Calculated properties

Formula  Symmetry  Functional  Remark  Result
AlGa2As3  Imm2  GFN1-xTB (tight binding)  -  conventional cell volume (12 atoms) 278.5 Å³
molybdenum monocarbide (MoC)  P3m1  DFT (r2SCAN)  -  conventional cell volume 238.9 Å³; number of formula units Z 10
cobalt(III) phosphate (CoPO4)  P3_121  r2SCAN+U  -  conventional cell volume (18 atoms) 243.0 Å³; volume per atom 13.50 Å³
PbGe3Se2Te2  Cm  DFT-PBEsol  -  conventional cell volume 412.4 Å³; number of atoms in the cell 16
In6Pd  P4/mmm  DFT (r2SCAN)  -  conventional cell volume 171.3 Å³; number of atoms in the cell 7
scandium orthoaluminate (ScAlO3)  Cm  DFT-PBEsol  -  conventional cell volume 213.3 Å³; number of formula units Z 4; volume per atom 10.67 Å³
PbTlZr2Hf4B10  P3m1  DFT (r2SCAN)  -  conventional cell volume (Z = 1) 222.8 Å³; volume per atom 12.38 Å³
Hg4SeS3  Cm  MACE-MPA-0 (machine-learned potential)  -  conventional cell volume 449.4 Å³; number of formula units Z 2
Mg2BiSbO6  R-3  r2SCAN+rVV10  -  conventional cell volume (hexagonal axes) 375.4 Å³; number of atoms in the cell 30
Al2Si4O12  P-1  r2SCAN+rVV10  -  conventional cell volume 215.1 Å³; number of atoms in the cell 18; volume per atom 11.95 Å³
KNaCuAsSe4  I-4  r2SCAN+rVV10  -  conventional cell volume (16 atoms) 414.2 Å³; volume per atom 25.89 Å³
LiCsS  P4/nmm  DFT-PBE  -  conventional cell volume 162.1 Å³; number of atoms in the cell 6
K3DySc2O6  P63/mcm  hybrid DFT (HSE06)  -  conventional cell volume 346.8 Å³; number of atoms in the cell 24
Sn3HfS8  R-3m  DFT-PBE  -  conventional cell volume (hexagonal axes, Z = 3) 876.9 Å³
TaSi3C2Ge2  P3m1  DFT-PBEsol  -  conventional cell volume (8 atoms) 124.3 Å³
AuAgO2H2  P1  r2SCAN+rVV10  -  conventional cell volume (Z = 12) 831.6 Å³
Sc2ZrN3  Immm  DFT (r2SCAN)  -  conventional cell volume (Z = 2) 138.9 Å³
HgSn2Pb3Te6  C2/m  DFT (r2SCAN)  -  conventional cell volume 788.7 Å³; number of formula units Z 2
MgNiO2  Pmmm  hybrid DFT (HSE06)  -  conventional cell volume (4 atoms) 36.56 Å³
Mg2CdZnSe4  Cm  MACE-MPA-0 (machine-learned potential)  -  conventional cell volume (16 atoms) 433.1 Å³
Ti7N  R-3  DFT (r2SCAN)  -  conventional cell volume (hexagonal axes, Z = 3) 376.6 Å³
InLaS2  R3m  SCAN0  -  conventional cell volume (hexagonal axes, Z = 3) 355.3 Å³; volume per atom 29.61 Å³
NaGeAs  R3m  PET-OMat-S (machine-learned potential)  -  conventional cell volume (hexagonal axes) 219.1 Å³; number of formula units Z 3; volume per atom 24.35 Å³
Cu3Ag  Pmm2  HISS  -  conventional cell volume (4 atoms) 54.29 Å³
AlZn2Ba4  R-3m  hybrid DFT (HSE06)  -  conventional cell volume (hexagonal axes) 848.7 Å³; number of atoms in the cell 21
Ga2InSe4  P-42m  DFT (LDA)  doubtful: it relaxed to a cell whose proportions differ from the given one's by over 8%  conventional cell volume 179.3 Å³; number of atoms in the cell 7
ordered KCaAs0.5P0.5  P-4m2  PET-OMat-S (machine-learned potential)  -  conventional cell volume (6 atoms) 194.2 Å³; volume per atom 32.37 Å³
silicon(IV) selenide (SiSe2)  P2_1/c  r2SCAN+rVV10  -  conventional cell volume (12 atoms) 319.0 Å³; volume per atom 26.58 Å³
GaB5N3P3  P3m1  r2SCAN+D3(BJ)  -  conventional cell volume (12 atoms) 116.9 Å³
ThSF2  Pmmn  hybrid DFT (HSE06)  -  conventional cell volume (8 atoms) 129.2 Å³
CdPd  Pnma  TM  -  conventional cell volume 133.9 Å³; number of atoms in the cell 8; volume per atom 16.73 Å³
SnAgNaTe2  P4/nmm  r2SCAN+rVV10  -  conventional cell volume 279.6 Å³; number of atoms in the cell 10